DFT-r2SCAN gives Sc5Al2As [I4/mcm] an ε″ (interband, 0.5 eV) of 44, an ε″ (interband, 0.75 eV) of 33, an ε″ (interband, 1 eV) of 32, an ε″ (interband, 1.25 eV) of 33, an ε″ (interband, 1.5 eV) of 29 and an ε″ (interband, 2 eV) of 15.